Calculations on NaTl2Sb [P4/mmm, tetragonal] with DFT-r2SCAN yield a magnetic moment of 0.00 Bohr magnetons per atom.
With r2SCAN+rVV10, we obtain for YGaS3 [R3m, rhombohedral] an avg. intralayer electron eff. mass of 0.20 m0.
Calculations on Y2Pd2Pb [P4/mbm] with DFT-PBE yield a calculated energy band gap of 0.00 eV.
Calculations on NaLiNb2O6 [R3, rhombohedral] with DFT-PBE yield a softest optical mode frequency at q = 0 (negative if unstable) of 123.8 1/cm, a one-third of the trace of the high-frequency dielectric tensor of 5.113, a static refractive index n(0) averaged over directions of 2.261 and a n_e − n_o of -0.088.